When PtPdMg4 [I422] is calculated with DFT (r2SCAN), the bulk modulus B is 72 GPa. We ran DFT (r2SCAN) on SnBi2Ag3Se6 [C2/m] and found that its width of the hyperbolic region is 0.00 eV and its avg. Im ε_inter for λ from 800 to 2500 nm is 8.0. When a-Cu62Y38 (at.%) is calculated with DFT (r2SCAN) (remark: a learned potential made the glass; this method failed its lab check), the total thermal conductivity κ_tot at T = 300 K is 5.70 W/m-K, the thermal conductivity due to electrons at 300 K is 5.18 W/m-K and the lattice thermal conductivity κL at 300 K is 0.52 W/m-K. When the (100) IrTi2Si2 surface [P4/mbm] (12.2 Å slab) is calculated with hybrid DFT (HSE06), the calculated E_gap is 0.00 eV.